At the PBEsol level, NiLaCa2Sr [P4/mmm] ((100) in-plane biaxial strain of -2.25%, no out-of-plane cell relaxation) shows a density of electronic states g(E) within roughly 0.2 eV on either side of the Fermi level of 0.790 states/eV per atom, an E(ε) − E(0) of 8.712 meV per atom and a mean in-plane stress σ∥ (positive = tensile) of -1.908 GPa.
At the WC level, Al3Cu2CoSc3 [P-62m] shows a density of electronic states g(E) within roughly 0.2 eV on either side of the Fermi level of 0.922 states/eV per atom.
At the PBEsol level, ZnCu3Te4 [P-43m] shows a density of electronic states g(E) within roughly 0.2 eV on either side of the Fermi level of 0.549 states/eV per atom.
At the r²SCAN+SOC level, lanthanum carbide [C2/m] shows a density of electronic states g(E) within roughly 0.2 eV on either side of the Fermi level of 0.132 states/eV per atom.
According to AM05, CuCdMg [P4/nmm] (in the unit cell of MgAgCu) has a density of electronic states g(E) within roughly 0.2 eV on either side of the Fermi level of 0.218 states/eV per atom.
According to PBEsol, Al3Co [P4/mmm] (in the unit cell of TiAl3) has a density of electronic states g(E) within roughly 0.2 eV on either side of the Fermi level of 0.491 states/eV per atom, a mean magnitude of the group velocity on the Fermi surface of 5.861 10⁵ m/s, an unscreened plasma energy averaged over polarisation directions of 6.656 eV, a ħω_p,ab of 6.822 eV, a free-carrier plasma energy in the c direction of 6.312 eV and a ρ × λ (directional average) of 9.596 10⁻¹⁶ Ω m².
According to r2SCAN, the (110) face of Ga2PdRu [Fm-3m] (10.7-Å-thick slab) (remark: doubtful) has a density of electronic states g(E) within roughly 0.2 eV on either side of the Fermi level of 0.406 states/eV per atom.
According to rev-vdW-DF2, CdSnSSe [Pm] has a density of electronic states g(E) within roughly 0.2 eV on either side of the Fermi level of 0.089 states/eV per atom.